{"compound": "Nb5CuSn3", "space_group": "P63/mcm", "method": "r2SCAN", "DOS at EF with SOC [per eV per atom]": 0.48}
{"compound": "InB4O7", "space_group": "Pmn2_1", "method": "r2SCAN", "m*h,a [m_0]": 7.1, "hole effective mass along b [m_0]": 13, "hole effective mass along the c axis [m_0]": 15}
{"compound": "CaZnAgIn", "space_group": "F-43m", "method": "HSE06", "lowest optical-branch frequency at the BZ center (negative for an imaginary mode) [cm⁻¹]": 86.36}
{"compound": "BiMnRhSe4", "space_group": "Imma", "method": "r2SCAN+rVV10", "largest atomic magnetic moment [μB]": 4.14, "magnetisation μ0M [T]": 0.00, "spin polarization ratio at the Fermi energy (absolute value) [%]": 0.00, "energy advantage of parallel spin alignment over the best alternative arrangement [meV per magnetic atom]": -44}
{"compound": "C18H18Cu3N18Na2O6", "space_group": "P-1", "method": "r2SCAN+rVV10", "electron effective mass at 4° from the c axis [m_0]": 13}
{"compound": "Hf3Pd4Bi2Sb2", "space_group": "I-42m", "method": "r2SCAN", "in-plane (ab) electron effective mass [m_0]": 0.19, "electron effective mass along c [m_0]": 0.91}
{"compound": "La2IrAuGa", "space_group": "P21/m", "method": "r2SCAN", "DOS at EF with SOC [per eV per atom]": 0.76}
{"compound": "Mn2Al4Si5O18", "space_group": "Cccm", "system": "at 300 K", "method": "r2SCAN+U", "upper cut-off frequency enclosing 50% of the integrated spectral thermal conductivity κ(ω) for 100 nm grains [cm⁻¹]": 78, "upper cut-off frequency enclosing 90% of the integrated spectral thermal conductivity κ(ω) for 100 nm grains [cm⁻¹]": 291}
{"compound": "SrB2O2(OH)4", "space_group": "C2/c", "method": "r2SCAN", "ΔEf [eV per atom]": -2.1}
{"compound": "magnesium metastannate (MgSnO3)", "space_group": "P2_1/m", "system": "-1.5% biaxial strain in the (001) plane", "method": "r2SCAN+D3(BJ)", "lowest optical-branch frequency at the BZ center (negative for an imaginary mode) [cm⁻¹]": 85.97}
{"compound": "LuMoO4Cl", "space_group": "P-1", "method": "r2SCAN", "avg. on-site spring constant k of Lu [N/m]": 193, "avg. on-site spring constant k of Mo [N/m]": 962, "avg. on-site spring constant k of O [N/m]": 263, "avg. on-site spring constant k of Cl [N/m]": 73}
{"compound": "Sr2IrGe(010) surface", "space_group": "Amm2", "system": "11.8 Å film", "method": "vdW-DF2", "remark": "doubtful: it includes the strain energy of another functional's geometry", "specific surface energy [J/m^2]": 0.7}
{"compound": "TiVWIr", "space_group": "F-43m", "method": "r2SCAN", "number of 5d electrons per iridium atom in filled states": 7.8, "mean energy of the filled iridium 5d states measured from the Fermi level [eV]": -4.02}
{"compound": "ScHBrCl", "space_group": "P6_3mc", "system": "at 300 K", "method": "r2SCAN+rVV10", "size of cubic forces relative to harmonic forces in per cent for classical thermal motion": 18, "percent 4-phonon contribution to τ⁻¹ of heat-carrying phonons": 5, "percentage of lattice thermal conductivity from wave-like tunnelling": 1}
{"compound": "Hg2SnSiAs4", "space_group": "I-4", "method": "r2SCAN + spin-orbit coupling", "remark": "The undoped crystal's own electrons and holes change the coefficient by 10 μV/K or more up to 10¹⁹ per cm³ at 300 K, up to 10²⁰ at 600 K and up to 10²⁰ at 900 K, and the second set's often at heavier doping and lower temperature too. Those values, of which some even have their sign reversed, hang on the gap, and on giving electrons and holes the same relaxation time. r2SCAN usually makes a gap too narrow", "Seebeck coefficient Sa of the undoped material at room temperature [uV/K]": -56, "Seebeck coefficient Sa of the undoped material at 600 K [uV/K]": -47, "Seebeck coefficient Sa of the undoped material at 900 K [uV/K]": -43, "Seebeck coefficient Sc of the undoped material at room temperature [uV/K]": -58, "Seebeck coefficient Sc of the undoped material at 600 K [uV/K]": -37, "Seebeck coefficient Sc of the undoped material at 900 K [uV/K]": -27}
{"compound": "FePtNi4", "space_group": "Cmmm", "system": "+3% biaxial strain in the (100) plane", "method": "r2SCAN", "a-axis lattice constant [Å]": 3.489, "unit cell dimension b [Å]": 10.99, "unit-cell parameter c [Å]": 3.742, "theoretical density [g/cm³]": 11.24, "mean nearest-neighbour distance [Å]": 2.494, "distance from nickel to the closest atom in its first coordination shell [Å]": 2.425}
{"compound": "RuAl(110)/IrSi(011) interface", "method": "r2SCAN+rVV10", "metal–substrate distance [Å]": 1.77}
{"compound": "K2HgSnS4", "space_group": "I-42m", "method": "HSE06", "calculated lowest direct bandgap [eV]": 2.93, "calculated band gap with SOC [eV]": 2.91}
{"compound": "Ba2Ge3", "space_group": "Cmcm", "method": "r2SCAN", "orbital-resolved DOS at EF for Ba 5d (eV⁻¹ per Ba atom)": 0.43, "orbital-resolved DOS at EF for Ge 4s (eV⁻¹ per Ge atom)": 0.15, "orbital-resolved DOS at EF for Ge 4p (eV⁻¹ per Ge atom)": 0.44}
{"compound": "tantalum pentoxide (Ta2O5)", "space_group": "Cmcm", "system": "at 300 K", "method": "r2SCAN", "upper cut-off frequency enclosing 50% of the integrated spectral thermal conductivity κ(ω) for 100 nm grains [cm⁻¹]": 72, "upper cut-off frequency enclosing 90% of the integrated spectral thermal conductivity κ(ω) for 100 nm grains [cm⁻¹]": 333}
{"compound": "CsMo3Te3", "space_group": "P6_3/m", "method": "r2SCAN+rVV10", "absorptive part of the interband relative permittivity at 0.5 eV": 0.00, "absorptive part of the interband relative permittivity at 0.75 eV": 0.18, "absorptive part of the interband relative permittivity at 1 eV": 0.12, "absorptive part of the interband relative permittivity at 1.25 eV": 1.9, "absorptive part of the interband relative permittivity at 1.5 eV": 4.9, "absorptive part of the interband relative permittivity at 2 eV": 6.5}
{"compound": "Ba4Pd3Cu", "space_group": "Pmm2", "method": "r2SCAN", "absorptive part of the interband relative permittivity at 0.5 eV": 19, "absorptive part of the interband relative permittivity at 0.75 eV": 15, "absorptive part of the interband relative permittivity at 1 eV": 20, "absorptive part of the interband relative permittivity at 1.25 eV": 19, "absorptive part of the interband relative permittivity at 1.5 eV": 14, "absorptive part of the interband relative permittivity at 2 eV": 11}
{"compound": "Ti2Ru3Bi2", "space_group": "R3m", "method": "optB88-vdW", "remark": "doubtful: it includes the strain energy of another functional's geometry", "ΔEf [eV per atom]": -0.1}
{"compound": "tetragonal scheelite bismuth vanadate", "space_group": "I4_1/a", "system": "-2% uniaxial strain along [001]", "method": "GLLB-SC", "calculated Eg^dir [eV]": 3.515}